First-principles data

We ran r2SCAN meta-GGA on Ir4ZrMg3 (space group Im-3m, #229) and found that its field gradient Vzz (Mg) is -0.12 ×10²¹ V/m², its field gradient's asymmetry (Mg) is 0.00, its quadrupole coupling size (Mg) is 0.557 MHz, its highest NQR line (Mg) is 0.167 MHz and its field gradient Vzz (Zr) is 0.00 ×10²¹ V/m². We ran r2SCAN meta-GGA on MgTeO4 (space group P21/c) and found that its field gradient Vzz (Mg) is -1.31 ×10²¹ V/m², its field gradient's asymmetry (Mg) is 0.88, its quadrupole coupling size (Mg) is 6.32 MHz, its highest NQR line (Mg) is 1.70 MHz, its field gradient Vzz (Te) is -28.6 ×10²¹ V/m² and its field gradient's asymmetry (Te) is 0.13. We ran r2SCAN meta-GGA on Cu2SrP2 (space group P4/nmm, #129) and found that its field gradient Vzz (Sr) is 1.35 ×10²¹ V/m², its field gradient's asymmetry (Sr) is 0.00, its quadrupole coupling size (Sr) is 9.98 MHz and its highest NQR line (Sr) is 1.66 MHz. We ran r²SCAN+rVV10 on PuLi2Cs2Te4 (space group C2/m, #12) and found that its field gradient Vzz (Cs) is -4.37 ×10²¹ V/m², its field gradient's asymmetry (Cs) is 0.01, its quadrupole coupling size (Cs) is 0.363 MHz, its highest NQR line (Cs) is 0.078 MHz, its field gradient Vzz (Li) is 0.028 ×10²¹ V/m² and its field gradient's asymmetry (Li) is 0.84. We ran r2SCAN meta-GGA on Ba5Sr2Ag (space group Pbam) and found that its field gradient Vzz (Sr) is 1.91 ×10²¹ V/m², its field gradient's asymmetry (Sr) is 0.20, its quadrupole coupling size (Sr) is 14.1 MHz, its highest NQR line (Sr) is 2.34 MHz, its field gradient Vzz (Ag) is -4.03 ×10²¹ V/m² and its field gradient's asymmetry (Ag) is 0.55. When In3Au2La2 (space group C2/m, #12) is calculated with r2SCAN meta-GGA, the field gradient Vzz (La) is 4.89 ×10²¹ V/m², the field gradient's asymmetry (La) is 0.47, the quadrupole coupling size (La) is 24.4 MHz and the highest NQR line (La) is 5.10 MHz.